PET-OMat-S (machine-learned potential) run on SrPtS2O in Cmcm, #63 (remark: without LO-TO splitting) finished: ω_max(Γ) = 531 1/cm
r²SCAN run on Y2MnPd3Si4 in P-4m2, #115 (remark: metallic, and in good metals electrons carry most of the heat) finished: bulk modulus divided by modulus of rigidity = 1.94, speed of longitudinal sound waves = 5.74 km/s, vt = 3.18 km/s, vm = 3.54 km/s, θ_Debye = 410 K, κL,min = 1.0 W m⁻¹ K⁻¹
r²SCAN run on Fe4Rh in R-3m, #166 finished: N(EF) = 0.38 per eV per atom
r²SCAN run on Sc5ZrAu4 in P4/mmm, #123 finished: formation energy from the elements = -0.68 eV atom⁻¹
r2SCAN with spin–orbit coupling run on InGeSe3 in P-31m, #162, holes (remark: The undoped crystal's own electrons and holes change the coefficient by 10 μV/K or more up to 10¹⁸ per cm³ at 900 K, and the second set's often at heavier doping and lower temperature too. Those values hang on the gap, and on giving electrons and holes the same relaxation time. r2SCAN usually makes a gap too narrow. HSE06 gives these bands a gap of 1.38 eV) finished: thermoelectric power at 900 K and a carrier density of 1e+18 cm⁻³ = 664 μV/K, thermoelectric power at 900 K and a carrier density of 1e+19 cm⁻³ = 528 μV/K, thermoelectric power at 900 K and a carrier density of 1e+20 cm⁻³ = 332 μV/K, thermoelectric power at 900 K and a carrier density of 1e+21 cm⁻³ = 144 μV/K
r2SCAN with HSE06 band edges run on NbSi2 on In2AsP(110) (remark: this method failed a lab check: a barrier's change between two contacts on one III–V crystal; this method failed a lab check: a barrier's change between two nitrides or other such compounds on Si or Ge) finished: n-SBH = -0.19 eV, p-SBH = 0.94 eV
r²SCAN run on SrIrPdGe2 in I-4m2, #119 finished: electric field gradient Vzz at Sr = -3.69 ×10²¹ V/m², Sr quadrupolar asymmetry parameter ηQ = 0.00, abs(CQ) for Sr = 27.2 MHz, highest-frequency Sr NQR line = 4.53 MHz, electric field gradient Vzz at Pd = 3.73 ×10²¹ V/m², Pd quadrupolar asymmetry parameter ηQ = 0.00
r²SCAN run on Gd2IrPb in P4/mmm finished: C_abs/V of a small sphere in water (400–700 nm) = 15 μm²/μm³, C_abs/V of a small sphere in water (700–1350 nm) = 5.1 μm²/μm³
r²SCAN run on FePt3 in I4/mmm, #139 finished: slope of ln(magnetic moment) vs. ln(volume) = 0.41, bulk modulus B = 243 GPa
r2SCAN+rVV10 run on Co2FeAl(110) on top of YPt2(110) finished: work of separation = 3.40 J/m2, shortest distance across the interface = 2.46 Å, contact potential difference (CPD) = 0.47 eV
HSE03 run on tetragonal tungstic oxide in P4/ncc, #130, (101) slab, 6.6 Å film finished: surface ionization energy = 9.44 eV
DD-RSH-CAM run on zincblende aluminium nitride, N-on-Al antisite finished: (2+/+) double donor level above the valence band = 2.03 eV, (2+/+) double donor level below the conduction band = 3.53 eV, (+/0) donor level above the valence band = 2.97 eV, (+/0) donor level below the conduction band = 2.60 eV, (0/-) acceptor level above the valence band = 3.66 eV, (0/-) acceptor level below the conduction band = 1.91 eV
HSE06 run on Cd4TeSe3 in Pmm2, Li on Cd's site, site 1b at 0 0.5 0.04 finished: (0/-) acceptor level above the valence band = 0.05 eV, (0/-) acceptor level below the conduction band = 1.23 eV
r2SCAN+rVV10 run on NiO(100) on top of SrSnO3(010) finished: work of separation = 2.28 J/m2, shortest distance across the interface = 2.08 Å, dipole-induced potential shift at the interface = -0.0470 eV
r²SCAN run on Sr2BeZrS5 in Cmc21 finished: number of electrons in occupied 4d states per Zr atom = 2.5, number of electrons in occupied 3p states per S atom = 5.0, S 3p-band center vs. VBM (occupied states) = -2.02 eV
PBEsol run on Ti4PtLi in P4/mmm, #123 finished: lowest optical phonon frequency at Γ (imaginary shown as negative) = 116.0 1/cm
PET-OMAD-S (machine-learned potential) run on Ti4TaV3Mn2 in Amm2, #38, +3% uniaxial strain along [100] finished: volume per atom = 14.1 Å^3/atom
r2SCAN+U run on Mn3(P2O7)2 in P-1 finished: fully spin-polarised energy range at the top of the valence band = 1.61 eV, E_CBM(opposite spin) − E_CBM = 2.26 eV
r2SCAN+rVV10 with HSE06 band edges run on Ta2PdS6 in C2/m, Pd on Ta's site, in the growth that favours it most finished: defect formation energy E^f for a mid-gap Fermi level = 1.85 eV
r2SCAN+rVV10 run on AgMg(110) on TiSi-ended Ti5Si3(0001) (Mn5Si3 structure) finished: work of separation = 2.14 J/m2, work of adhesion (limited to the metal's work of cohesion) = 2.14 J/m2, equilibrium contact angle = 16 degrees, equilibrium interface separation deq = 2.12 Å
r2SCAN+rVV10 shifted to the HSE06 gap run on Ba4RhAsI2 in P2/m, #10 finished: zero-frequency electronic refractive index = 2.77, ε_inf = 7.65, index of refraction n for 589 nm light = 3.56, long-wavelength birefringence = 0.139, Δn at 589 nm = 0.741, direct absorption onset at α = 1 μm⁻¹ = 1.56 eV
PBEsol run on TiZr3Ga2 in Fmm2, #42 finished: lowest optical phonon frequency at Γ (imaginary shown as negative) = 81.05 1/cm, electron-phonon mass enhancement parameter λ = 0.424, electron mean free path at 300 K = 3.270 nm
r2SCAN+rVV10 run on ZnIn2Se3S in P1 finished: bulk modulus divided by modulus of rigidity = 1.93, speed of longitudinal sound waves = 3.59 km/s, vt = 1.99 km/s, vm = 2.21 km/s, θ_Debye = 223 K, κL,min = 0.48 W m⁻¹ K⁻¹
r2SCAN+rVV10 run on PtSe2(0001) on top of monoclinic ZrO2(110) finished: shortest distance across the interface = 2.85 Å, dipole-induced potential shift at the interface = -0.10 eV